Calculated properties

formula; space group; functional; Fermi-level density of states [per eV per atom]
Mg1 Mn2 Pd9; P4/mmm; r2SCAN meta-GGA; 0.86
Th6Mn23-type Yb6Fe23; -; r2SCAN meta-GGA; 1.24